Calculated properties

1. cubic Ca6Ge2ON [Fm-3m]: DFT-r2SCAN real part of the relative permittivity at 633 nm 7.3, imaginary part of the relative permittivity at 633 nm 1.6